Q: What does r²SCAN give for Ga5N3Sb2 [R3m]?
A: The cell volume per atom is 17 Å³ per atom.

Task: estimate the PBEsol result for trigonal WTaC2 [P-3m1] (using the TiTaC2 cell parameters).
Answer: DOS within ~0.4 eV of E_F 0.390 states/eV per atom

Task: estimate the r2SCAN+U result for Cu7Mn11O24 [P1].
Answer: maximum atomic magnetic moment μ_max 3.46 μ_B, magnetization 0.96 T, modulus of the electron spin polarization P(E_F) 100 % and energy gain of the FM state over the most stable alternative spin configuration -13 meV per magnetic atom

Q: What does r²SCAN give for triclinic KNd(SO4)2 [P-1]?
A: The elastic stiffness C44 is 34.5 GPa, the elastic stiffness C55 is 29.4 GPa, the elastic stiffness C66 is 30.5 GPa, the elastic stiffness C14 is -10.1 GPa, the elastic stiffness C15 is 5.2 GPa and the elastic stiffness C16 is -2.2 GPa.